With PBE+D3(BJ), we obtain for HfCl4 [P2/c] a unit-cell volume (10 atoms) of 272.8 Å³ and a volume per atom of 27.28 Å³.